DFT results

With hybrid DFT (HSE06), we obtain for the complex formed by the O interstitial and Mg on the Si site (O_i–Mg_Si) in β-Si3N4 (remark: the host may rearrange around Mg_Si–O_i(-4); Mg_Si–O_i(-4) may not be converged; Mg_Si–O_i can rearrange into a lower defect) a (2-/4-) transition level above the valence band of 3.49 eV and a (2-/4-) transition level below the conduction band of 2.29 eV.